Simulation summary

r²SCAN+U gives UPbK2Br8 in P2/m an abs(m_spin) on U (SOC) of 1.82 μB and a total spin moment M_spin with spin–orbit coupling (SOC) of 1.89 μB per formula unit.
DFT-HSE06 gives AlGaMgSe2STe in P1 a formation enthalpy of -0.96 eV/atom.
MACE-MPA-0 (machine-learned potential) gives TiW5Sb2 in P-4m2 a frequency of the lowest Γ-point optical mode (negative values denote imaginary frequencies) of 58.07 cm^-1.
rev-vdW-DF2 gives Nb3N2 in R-3c a total magnetic moment per atom of 0.00 μ_B/atom.